Sr2(NO3)(OH)3 [P-62m] was studied in r²SCAN, where its maximum phonon frequency equals 3802 cm^-1, its average phonon frequency ⟨ω⟩ equals 701 cm^-1, its TD derived from the average phonon frequency equals 1345 K, its widest phononic band gap equals 2332 cm^-1, its zero-point vibrational energy (ZPVE) equals 130.4 meV/atom and its gravimetric heat capacity at constant volume (298 K) equals 0.684 kJ/(kg K).